{"compound": "Li2Nb2Se3S", "space_group": "No. 156", "system": "+1.5% [11-20] uniaxial strain", "method": "PET-OMAD-S+D3(BJ) (machine-learned potential)", "strain energy [meV atom⁻¹]": 1.482, "tension-positive uniaxial stress [GPa]": 1.967}